Computed values

Task: estimate the r2SCAN meta-GGA result for Ba5Ga5Pb [P-6m2].
Answer: intensity reflection coefficient at 450 nm 50 %, intensity reflection coefficient at 550 nm 50 %, intensity reflection coefficient at 633 nm 52 % and intensity reflection coefficient at 650 nm 52 %

Task: estimate the r2SCAN+rVV10 result for monoclinic AlGa3N4(010) [wurtzite (11-20)] with a cubic silicon(111) overlayer.
Answer: work of separation 1.97 J m-2, minimum interfacial distance 1.82 Å and interfacial dipole shift 0.820 eV

Q: What does r2SCAN+rVV10 give for La4BiTe7 [P-4m2]?
A: The theoretical electronic band gap is 0.0 eV.

Q: What does r2SCAN meta-GGA give for CaRh4Si3 [P4/mmm]?
A: The compression modulus is 152 GPa.

Q: What does HSE06 hybrid DFT give for AgAuAl2S4 [P3m1] (3/3 superlattice)?
A: The enthalpy of formation is -0.7 eV atom⁻¹.

Task: estimate the r2SCAN meta-GGA result for Ba3Pd4Ge2 [C2/m].
Answer: Fermi-level density of states 0.61 per eV per atom

Task: estimate the r2SCAN meta-GGA result for Na3CoO2 [P42/mnm].
Answer: largest single-site spin moment (m_max) 1.739 μ_B

Q: What does r2SCAN meta-GGA give for MgIrIn [P42/mmc]?
A: The magnitude of the In quadrupole coupling constant is 606 MHz and the maximum indium nuclear quadrupole resonance (NQR) frequency is 99.2 MHz.

Q: What does r2SCAN+rVV10 give for BaScBi2 [C2/m]?
A: The total DOS at the Fermi energy calculated with SOC is 0.30 per eV per atom.

Task: estimate the r2SCAN meta-GGA result for Y5Ga2Ge [I4/mcm].
Answer: spectral extent of optical hyperbolicity 0.00 eV and avg. Im ε_inter for λ from 800 to 2500 nm 32

Q: What does r2SCAN+U give for SrV3(BO3)4 [P1]?
A: The compression modulus is 166 GPa.

Q: What does r2SCAN+rVV10 shifted to the HSE06 gap give for C14H8CuF4O5 [P-1]?
A: The zero-frequency electronic refractive index is 1.67, the high-frequency dielectric constant is 2.79, the index of refraction at 589 nm is 1.70, the long-wavelength birefringence is 0.219, the birefringence Δn at 589 nm is 0.240 and the Abbe number is 28.